Simulation summary

| Compound | Space group | Case | Functional | Surface IP [eV] |
|---|---|---|---|---|
| GaAlO3 | Pna2_1 | (010) face, terminated by 2 O over Ga, from the bulk band edges | HSE06 | 9.1 |